In experiments on Ca2V2O7 (P-1), the heat capacity is 213.9 J/(mol K) (298 K) and the standard entropy is 220.5 J/(mol K) (298 K). When calcium pyrovanadate (Ca2V2O7) (space group No. 12) is calculated with DFT (PBEsol), the minimum optical phonon frequency ω_min at the Γ point (imaginary modes negative) is 118.5 1/cm, the ⟨ε_∞⟩ is 3.779, the average linear CTE at 300 K is 3.359 10⁻⁶/K, the overall Grueneisen parameter (T = 300 K) is 0.356, the heat capacity C_p at 300 K is 206.4 J/(mol K) and the S_298.15 is 227.4 J/(mol K).